{"compound": "HfZrBe2B2", "space_group": "Pmmm", "method": "r2SCAN", "unit cell volume [Å³]": 69.12, "number of atoms in the cell": 6}
{"compound": "TaNbRh4Al6", "space_group": "I4/mmm", "method": "r²SCAN+rVV10+SOC", "unit cell volume [Å³]": 341.7, "number of formula units Z": 2}
{"compound": "Zr5Rh6Zn", "space_group": "Immm", "method": "r2SCAN", "unit cell volume (Z = 2) [Å³]": 407.5}
{"compound": "WTi3Se8", "space_group": "P-6m2", "method": "r²SCAN+D3(BJ)", "volume of the unit cell [Å³]": 261.0, "number of formula units Z": 1, "volume per atom [Å³]": 21.75}
{"compound": "Na2SnCl6 (sodium hexachlorostannate(IV))", "space_group": "P-31m", "method": "HSE06", "conventional cell volume (9 atoms) [Å³]": 232.9, "volume per atom [Å³]": 25.88}
{"compound": "Pt4BiP", "space_group": "C2/m", "method": "r2SCAN", "conventional cell volume [Å³]": 423.4, "number of atoms in the cell": 24}
{"compound": "Cu8Pb", "space_group": "I4/mmm", "method": "PBEsol", "unit cell volume [Å³]": 233.0, "number of formula units Z": 2}
{"compound": "SmFeN2", "space_group": "Cmcm", "method": "r2SCAN", "unit-cell volume [Å³]": 213.0, "number of atoms in the cell": 16, "volume per atom [Å³]": 13.31}
{"compound": "ScNbIn", "space_group": "I4mm", "method": "r²SCAN+SOC", "volume of the conventional unit cell [Å³]": 124.9, "number of atoms in the cell": 6}
{"compound": "CaPb2Se3", "space_group": "I4/mmm", "method": "r2SCAN", "unit cell volume [Å³]": 342.7, "number of formula units Z": 2}
{"compound": "Y3Zn2Ga", "space_group": "P-3m1", "method": "PBEsol", "cell volume [Å³]": 131.4, "number of atoms in the cell": 6}
{"compound": "SrScNiAs2", "space_group": "I-4m2", "method": "r²SCAN+rVV10", "volume of the conventional unit cell [Å³]": 213.2, "number of formula units Z": 2, "volume per atom [Å³]": 21.32}
{"compound": "HgZn4O5", "space_group": "C2/c", "method": "r2SCAN", "conventional cell volume [Å³]": 520.4, "number of formula units Z": 4}
{"compound": "ErPdCu4", "space_group": "F-43m", "method": "r2SCAN", "volume of the unit cell [Å³]": 338.4, "number of formula units Z": 4}
{"compound": "Ba6PdSe5", "space_group": "C2/m", "method": "r²SCAN+rVV10", "unit cell volume [Å³]": 857.0, "number of atoms in the cell": 24}
{"compound": "orthorhombic YF3", "space_group": "Pnma", "method": "BEEF-vdW", "unit cell volume (Z = 4) [Å³]": 212.2}
{"compound": "LaFe3Al", "space_group": "P4/nmm", "method": "PBE", "unit cell volume [Å³]": 179.0, "number of formula units Z": 2}
{"compound": "SrRu2P2", "space_group": "I4/mmm", "method": "r2SCAN", "cell volume V [Å³]": 183.8, "number of atoms in the cell": 10, "volume per atom [Å³]": 18.38}
{"compound": "AgInSb", "space_group": "Fmmm", "method": "SG4", "unit cell volume (24 atoms) [Å³]": 543.7}
{"compound": "orthorhombic magnesium silicon nitride", "space_group": "Pna2_1", "method": "BLYP", "unit cell volume (Z = 4) [Å³]": 179.2}
{"compound": "chalcopyrite copper aluminium diselenide", "method": "PET-OMAD-S (machine-learned potential)", "cell volume [Å³]": 340.7, "number of formula units Z": 4}
{"compound": "Ra2AsPH2", "space_group": "Pm", "method": "TM", "cell volume (6 atoms) [Å³]": 162.4}
{"compound": "NaH2I", "space_group": "P21/m", "method": "LDA", "unit cell volume (8 atoms) [Å³]": 168.7, "volume per atom [Å³]": 21.09}
{"compound": "AgOsCl2F6", "space_group": "Cmmm", "method": "r²SCAN+rVV10", "cell volume (Z = 2) [Å³]": 381.4, "volume per atom [Å³]": 19.07}
{"compound": "Ba3(PSe4)(PO4)", "space_group": "P-1", "method": "r2SCAN", "conventional cell volume (26 atoms) [Å³]": 601.1}
{"compound": "InAl4SbAs4", "space_group": "R3m", "method": "r2SCAN", "conventional cell volume (hexagonal axes) [Å³]": 756.6, "number of atoms in the cell": 30}
{"compound": "MoW2O9", "space_group": "P-3m1", "method": "r2SCAN", "unit-cell volume [Å³]": 163.9, "number of formula units Z": 1}
{"compound": "PbIBr", "space_group": "Pnma", "method": "r²SCAN+rVV10", "volume of the conventional unit cell [Å³]": 403.7, "number of formula units Z": 4}
{"compound": "Zn6S2SeTe3", "space_group": "P3m1", "method": "Stillinger-Weber (force field)", "conventional cell volume [Å³]": 296.5, "number of formula units Z": 1}
{"compound": "AuIn7Ga8Al16O48", "space_group": "P2", "method": "HSE06", "cell volume [Å³]": 929.6, "number of formula units Z": 1}
{"compound": "Mg2Zr5N8", "space_group": "F222", "method": "r2SCAN", "conventional cell volume [Å³]": 747.6, "number of formula units Z": 4}
{"compound": "HfTi4C2N3", "space_group": "I4mm", "method": "PBEsol", "cell volume V [Å³]": 201.0, "number of formula units Z": 2}